First-principles data

- tetragonal ZnIr₄La₂Sb₃ (space group P4̄m2, tetragonal): r²SCAN La 5d PDOS per atom integrated over occupied states 2.2, barycentre of the filled part of the La 5d band referenced to the Fermi energy -2.82 eV, La 4f PDOS per atom integrated over occupied states 0.2, barycentre of the filled part of the La 4f band referenced to the Fermi energy -1.95 eV, Ir 5d PDOS per atom integrated over occupied states 8.2, barycentre of the filled part of the Ir 5d band referenced to the Fermi energy -2.95 eV
- tetragonal NpNa₂GeO₆ (space group P4₂/m, tetragonal): r2SCAN+U Np 6d PDOS per atom integrated over occupied states 1.7, mean energy of the filled neptunium 6d states measured from the valence band edge -3.31 eV, Np 5f PDOS per atom integrated over occupied states 3.6, mean energy of the filled neptunium 5f states measured from the valence band edge -1.35 eV, Ge 4s PDOS per atom integrated over occupied states 0.6, mean energy of the filled germanium 4s states measured from the valence band edge -6.51 eV
- tetragonal In₂AgSc (space group P4/mmm, tetragonal): r²SCAN In 5p PDOS per atom integrated over occupied states 2.3, barycentre of the filled part of the In 5p band referenced to the Fermi energy -2.91 eV
- hexagonal InAu₆Pd (space group P6̄m2, hexagonal): r²SCAN Pd 4d PDOS per atom integrated over occupied states 9.5, barycentre of the filled part of the Pd 4d band referenced to the Fermi energy -2.06 eV, Au 5d PDOS per atom integrated over occupied states 9.7, barycentre of the filled part of the Au 5d band referenced to the Fermi energy -4.46 eV, In 5s PDOS per atom integrated over occupied states 1.3, barycentre of the filled part of the In 5s band referenced to the Fermi energy -6.29 eV
- tetragonal Pt₄ZrMg₃ (space group P4/mmm, tetragonal): r²SCAN Zr 4d PDOS per atom integrated over occupied states 3.0, barycentre of the filled part of the Zr 4d band referenced to the Fermi energy -2.89 eV, Pt 5d PDOS per atom integrated over occupied states 9.3, barycentre of the filled part of the Pt 5d band referenced to the Fermi energy -3.65 eV
- trigonal MoW₂Te₂S₄ (space group P3m1, trigonal): r2SCAN+rVV10 Te 5p PDOS per atom integrated over occupied states 4.0, mean energy of the filled tellurium 5p states measured from the valence band edge -3.65 eV, S 3p PDOS per atom integrated over occupied states 4.3, mean energy of the filled sulfur 3p states measured from the valence band edge -4.93 eV
- perovskite PdLaO₃: r²SCAN O 2p PDOS per atom integrated over occupied states 4.8, barycentre of the filled part of the O 2p band referenced to the Fermi energy -3.79 eV
- monoclinic CuPd₃Ca₆ (space group P2₁/m, monoclinic): r²SCAN Pd 4d PDOS per atom integrated over occupied states 9.7, barycentre of the filled part of the Pd 4d band referenced to the Fermi energy -2.93 eV, Cu 3d PDOS per atom integrated over occupied states 9.9, barycentre of the filled part of the Cu 3d band referenced to the Fermi energy -2.89 eV
- triclinic NbNiBiO₅ (space group P1̄, triclinic): r2SCAN+U Bi 6s PDOS per atom integrated over occupied states 1.7, mean energy of the filled bismuth 6s states measured from the valence band edge -8.27 eV, Bi 6p PDOS per atom integrated over occupied states 1.4, mean energy of the filled bismuth 6p states measured from the valence band edge -3.56 eV, Ni 3d PDOS per atom integrated over occupied states 8.2, mean energy of the filled nickel 3d states measured from the valence band edge -2.39 eV
- CeMnSi (space group P4/nmm): r²SCAN Si 3p PDOS per atom integrated over occupied states 3.2, barycentre of the filled part of the Si 3p band referenced to the Fermi energy -2.60 eV
- monoclinic TmHoCs₂Se₄ (space group P2/m, monoclinic): r2SCAN+rVV10 Cs 5p PDOS per atom integrated over occupied states 6.0, mean energy of the filled cesium 5p states measured from the valence band edge -8.41 eV, Ho 5d PDOS per atom integrated over occupied states 1.8, Tm 5d PDOS per atom integrated over occupied states 1.8, Se 4p PDOS per atom integrated over occupied states 4.9, mean energy of the filled selenium 4p states measured from the valence band edge -1.58 eV
- monoclinic C₁₀H₇BrN₂ (space group P2₁/c, monoclinic): r2SCAN+rVV10 Br 4p PDOS per atom integrated over occupied states 5.0, mean energy of the filled bromine 4p states measured from the valence band edge -2.91 eV
- Ta3Mn8Ga (space group P3m1): r²SCAN Ga 4p PDOS per atom integrated over occupied states 2.7, barycentre of the filled part of the Ga 4p band referenced to the Fermi energy -3.67 eV
- monoclinic K₂PtC₄N₄Br₂ (space group P2₁/c, monoclinic): r²SCAN K 3p PDOS per atom integrated over occupied states 6.0, mean energy of the filled potassium 3p states measured from the valence band edge -11.41 eV, Pt 5d PDOS per atom integrated over occupied states 8.2, mean energy of the filled platinum 5d states measured from the valence band edge -4.32 eV, C 2p PDOS per atom integrated over occupied states 2.6, mean energy of the filled carbon 2p states measured from the valence band edge -3.34 eV
- orthorhombic SnAg₂K₂Te₄ (space group Fmm2, orthorhombic): r2SCAN+rVV10 Sn 5p PDOS per atom integrated over occupied states 2.3, Te 5s PDOS per atom integrated over occupied states 1.8, mean energy of the filled tellurium 5s states measured from the valence band edge -10.92 eV, Te 5p PDOS per atom integrated over occupied states 4.7, mean energy of the filled tellurium 5p states measured from the valence band edge -2.24 eV
- Ti2GeO6 (space group Ibam): r²SCAN Ti 3d PDOS per atom integrated over occupied states 2.0, mean energy of the filled titanium 3d states measured from the valence band edge -2.38 eV, Ge 4s PDOS per atom integrated over occupied states 0.5, mean energy of the filled germanium 4s states measured from the valence band edge -6.58 eV, Ge 4p PDOS per atom integrated over occupied states 0.9, mean energy of the filled germanium 4p states measured from the valence band edge -3.62 eV
- Cs2BiPuO6 (space group Fm-3m): r2SCAN+U Cs 5p PDOS per atom integrated over occupied states 5.9, mean energy of the filled cesium 5p states measured from the valence band edge -6.21 eV, Bi 6s PDOS per atom integrated over occupied states 1.8, mean energy of the filled bismuth 6s states measured from the valence band edge -8.63 eV, Bi 6p PDOS per atom integrated over occupied states 1.3, mean energy of the filled bismuth 6p states measured from the valence band edge -3.60 eV
- monoclinic SnBeRbCl₅ (space group C2/c, monoclinic): r2SCAN+rVV10 Rb 4p PDOS per atom integrated over occupied states 6.0, mean energy of the filled rubidium 4p states measured from the valence band edge -9.93 eV, Sn 5s PDOS per atom integrated over occupied states 1.9, mean energy of the filled tin 5s states measured from the valence band edge -4.78 eV, Sn 5p PDOS per atom integrated over occupied states 1.3, Cl 3p PDOS per atom integrated over occupied states 5.5
- La5Zn4Ge (space group P4/mmm): r²SCAN La 5d PDOS per atom integrated over occupied states 2.5, barycentre of the filled part of the La 5d band referenced to the Fermi energy -1.64 eV, La 4f PDOS per atom integrated over occupied states 0.2, barycentre of the filled part of the La 4f band referenced to the Fermi energy -0.96 eV, Zn 3d PDOS per atom integrated over occupied states 9.9, barycentre of the filled part of the Zn 3d band referenced to the Fermi energy -7.16 eV
- orthorhombic BiIn₃Ti₁₂ (space group Pmmm, orthorhombic): r²SCAN Ti 3d PDOS per atom integrated over occupied states 2.9, barycentre of the filled part of the Ti 3d band referenced to the Fermi energy -1.22 eV, In 5s PDOS per atom integrated over occupied states 1.2, barycentre of the filled part of the In 5s band referenced to the Fermi energy -6.29 eV, In 5p PDOS per atom integrated over occupied states 2.9, barycentre of the filled part of the In 5p band referenced to the Fermi energy -2.26 eV
- tetragonal Ir₂LaP₂ (space group I4/mmm, tetragonal): r²SCAN P 3p PDOS per atom integrated over occupied states 3.4, barycentre of the filled part of the P 3p band referenced to the Fermi energy -4.77 eV
- CaNiGeSi (space group Cmcm): r²SCAN Ni 3d PDOS per atom integrated over occupied states 8.9, barycentre of the filled part of the Ni 3d band referenced to the Fermi energy -2.37 eV, Ge 4s PDOS per atom integrated over occupied states 1.5, barycentre of the filled part of the Ge 4s band referenced to the Fermi energy -8.84 eV, Ge 4p PDOS per atom integrated over occupied states 3.3, barycentre of the filled part of the Ge 4p band referenced to the Fermi energy -2.92 eV
- orthorhombic Sc₄AsTe₃ (space group Cmmm, orthorhombic): r²SCAN Te 5s PDOS per atom integrated over occupied states 1.7, barycentre of the filled part of the Te 5s band referenced to the Fermi energy -12.64 eV, Te 5p PDOS per atom integrated over occupied states 4.7, barycentre of the filled part of the Te 5p band referenced to the Fermi energy -4.28 eV
- orthorhombic ZnCa₂Ge₃ (space group Pmm2, orthorhombic): r²SCAN Zn 3d PDOS per atom integrated over occupied states 9.9, barycentre of the filled part of the Zn 3d band referenced to the Fermi energy -8.05 eV, Ge 4s PDOS per atom integrated over occupied states 1.5, barycentre of the filled part of the Ge 4s band referenced to the Fermi energy -9.18 eV, Ge 4p PDOS per atom integrated over occupied states 3.5, barycentre of the filled part of the Ge 4p band referenced to the Fermi energy -3.24 eV
- tetragonal Fe₅Ti₂SiB₂ (space group P4/mbm, tetragonal): r²SCAN Ti 3d PDOS per atom integrated over occupied states 2.9, barycentre of the filled part of the Ti 3d band referenced to the Fermi energy -2.24 eV, Fe 3d PDOS per atom integrated over occupied states 7.0, barycentre of the filled part of the Fe 3d band referenced to the Fermi energy -2.03 eV, Si 3p PDOS per atom integrated over occupied states 3.0, barycentre of the filled part of the Si 3p band referenced to the Fermi energy -4.37 eV
- Ta6Mo5Zn (space group Immm): r²SCAN Ta 5d PDOS per atom integrated over occupied states 3.9, barycentre of the filled part of the Ta 5d band referenced to the Fermi energy -2.18 eV, Mo 4d PDOS per atom integrated over occupied states 5.4, barycentre of the filled part of the Mo 4d band referenced to the Fermi energy -2.09 eV, Zn 3d PDOS per atom integrated over occupied states 9.9, barycentre of the filled part of the Zn 3d band referenced to the Fermi energy -7.27 eV
- tetragonal Mn₃V₂Ta (space group P4/mmm, tetragonal): r²SCAN Ta 5d PDOS per atom integrated over occupied states 4.2, barycentre of the filled part of the Ta 5d band referenced to the Fermi energy -2.20 eV, V 3d PDOS per atom integrated over occupied states 3.9, barycentre of the filled part of the V 3d band referenced to the Fermi energy -1.94 eV, Mn 3d PDOS per atom integrated over occupied states 5.8, barycentre of the filled part of the Mn 3d band referenced to the Fermi energy -2.44 eV
- hexagonal Sn₂Fe₃Ge (space group P6/mmm, hexagonal): r²SCAN Ge 4s PDOS per atom integrated over occupied states 1.6, barycentre of the filled part of the Ge 4s band referenced to the Fermi energy -8.91 eV, Ge 4p PDOS per atom integrated over occupied states 2.9, barycentre of the filled part of the Ge 4p band referenced to the Fermi energy -3.46 eV
- monoclinic Zn₃Cr₂Ti₄C₃ (space group C2/c, monoclinic): r²SCAN C 2p PDOS per atom integrated over occupied states 3.4, barycentre of the filled part of the C 2p band referenced to the Fermi energy -3.96 eV
- triclinic Re₂MoTe₄ (space group P1, triclinic): r2SCAN+rVV10 Mo 4d PDOS per atom integrated over occupied states 5.3, mean energy of the filled molybdenum 4d states measured from the valence band edge -2.75 eV, Re 5d PDOS per atom integrated over occupied states 6.0, mean energy of the filled rhenium 5d states measured from the valence band edge -3.17 eV, Te 5s PDOS per atom integrated over occupied states 1.8, mean energy of the filled tellurium 5s states measured from the valence band edge -11.55 eV
- Ba2InTiSe5 (space group Cmc21): r2SCAN+rVV10 Ba 5p PDOS per atom integrated over occupied states 6.0, mean energy of the filled barium 5p states measured from the valence band edge -13.24 eV, In 5s PDOS per atom integrated over occupied states 1.0, mean energy of the filled indium 5s states measured from the valence band edge -7.08 eV, In 5p PDOS per atom integrated over occupied states 1.7, Ti 3d PDOS per atom integrated over occupied states 2.6
- Ti6In2H (space group Fm-3m): r²SCAN Ti 3d PDOS per atom integrated over occupied states 2.9, barycentre of the filled part of the Ti 3d band referenced to the Fermi energy -1.27 eV, In 5s PDOS per atom integrated over occupied states 1.2, barycentre of the filled part of the In 5s band referenced to the Fermi energy -6.46 eV, In 5p PDOS per atom integrated over occupied states 2.7, barycentre of the filled part of the In 5p band referenced to the Fermi energy -2.53 eV